First-principles data

We ran r²SCAN on La2Mg4FePt in Amm2 and found that its net spin moment is 0.27 Bohr magnetons per atom.